DFT results

Formula  Space group  Theory  Result
Ti5NbSn2  I4/mmm  r2SCAN  Sn 5p PDOS per atom integrated over occupied states 3.2; occupied Sn 5p band center relative to the Fermi level -3.16 eV
PbInSe2Br  P21/m  r²SCAN+rVV10  Se 4p PDOS per atom integrated over occupied states 4.5; selenium 4p band centre (filled states only, valence band top at zero) -1.98 eV; Br 4p PDOS per atom integrated over occupied states 5.4; bromine 4p band centre (filled states only, valence band top at zero) -2.44 eV